Computed values

Task: estimate the MACE-MPA-0 (machine-learned potential) result for monoclinic Nb5Ga [No. 10] (+1.5% strain along [100], no Poisson relaxation).
Answer: total energy per atom referenced to zero strain 2.711 meV per atom and uniaxial stress (+ tensile, − compressive) 3.242 GPa

Task: estimate the r2SCAN+rVV10 result for trigonal PrPdI [No. 164].
Answer: mean atomic volume 31.7 A^3/atom

Task: estimate the DFT-HSE06 result for Mn on Y's site in Sr6Y2Al4O15 [C2].
Answer: (1+/0) thermodynamic transition level above the valence band edge 1.11 eV, (1+/0) thermodynamic transition level below the conduction band edge 4.62 eV, (0/1-) thermodynamic transition level above the valence band edge 2.45 eV and (0/1-) thermodynamic transition level below the conduction band edge 3.27 eV

Task: estimate the r2SCAN+rVV10 result for monoclinic C22H12S4 [No. 15].
Answer: energy above the hull (EAH) 182 meV per atom, atomization energy per atom 5.44 eV/atom and crystallographic density Dx 1.58 g cm⁻³